[r²SCAN] CaSc2Zn6 (space group P6/mmm): density of states at the Fermi level = 0.51 per eV per atom
[r²SCAN] AgCu3 (space group Cmmm): density of states at the Fermi level = 0.28 per eV per atom
[r²SCAN] EuF3Fr (space group Pm-3m): density of states at the Fermi level = 0.23 per eV per atom
[r²SCAN+rVV10] Bi8Ca4Pt3 (space group P-4m2): density of states at the Fermi level = 0.51 per eV per atom
[r²SCAN] Zr2Co15Ni2 (space group R-3m): density of states at the Fermi level = 0.78 per eV per atom
[r²SCAN] Cr3Cu2S8Sn (space group R-3m): density of states at the Fermi level = 0.38 per eV per atom
[r²SCAN] Au5BaGa2 (space group Pnma): density of states at the Fermi level = 0.31 per eV per atom
[r²SCAN] Ga2MnZr8 (space group Immm): density of states at the Fermi level = 0.69 per eV per atom
[r²SCAN] InPd2Zn (space group P4/mmm): density of states at the Fermi level = 0.38 per eV per atom
[r²SCAN] Co5Fe6Mn (space group Cmmm): density of states at the Fermi level = 0.46 per eV per atom
[r²SCAN] Ca2MgP3Rh4 (space group P-4m2): density of states at the Fermi level = 0.36 per eV per atom
[r²SCAN] AuBa4Zn3 (space group Pmm2): density of states at the Fermi level = 0.90 per eV per atom